Simulation summary

Task: estimate the r2SCAN result for LaAuSn (P63mc).
Answer: plasmonic quality −ε1/ε2 at 633 nm 0.33, sunlight absorbed by an opaque piece 45 %, daylight through a 10 nm film 27 %, width of hyperbolic range 0.00 eV and mean interband ε2 from 800 to 2500 nm 20